First-principles data

Compound & Space group & Method & Result \\
\hline
Ge$_7$Si & C2/m & GFN1-xTB (tight binding) & cell volume V 769.4 Å³; number of formula units Z 4; volume per atom 24.04 Å³ \\
TiTeSe & P3m1 & optB86b-vdW & volume of the conventional unit cell (Z = 1) 72.51 Å³ \\
SrPu$_2$Se$_4$ & Cmcm & r2SCAN+rVV10 & cell volume (28 atoms) 815.4 Å³; volume per atom 29.12 Å³ \\
In$_5$Bi & R32 & DFT (PBEsol) & cell volume (hexagonal axes, 18 atoms) 480.9 Å³; volume per atom 26.72 Å³ \\
NaNbS$_3$ & R$\bar{3}$ & r2SCAN+rVV10 & unit cell volume (hexagonal axes) 669.6 Å³; number of formula units Z 6 \\
In$_6$AlSb$_2$As$_5$ & Cm & r2SCAN meta-GGA & volume of the unit cell 820.7 Å³; number of formula units Z 2 \\
YLuAsBi & R3m & DFT (PBE) & unit cell volume (hexagonal axes) 326.4 Å³; number of formula units Z 3 \\
Ag$_2$In$_2$GeSe$_6$ & Cc & RPBE & conventional cell volume (Z = 4) 1311 Å³ \\